{"compound": "Rb2AuCuS2", "space_group": "C2/m, no. 12", "method": "r2SCAN", "lowest zone-center optical phonon frequency (negative if imaginary) [cm-1]": 39.27}